First-principles data

PBEsol predicts that the (11-20) surface of Ga2PSb [P3m1] (thickness t = 4.1 Å) has a surface electron affinity χ of 3.7 eV.
time-dependent r2SCAN predicts that Tc2Ir7C [P3m1] has a main EELS peak energy (TDDFT) of 33.2 eV.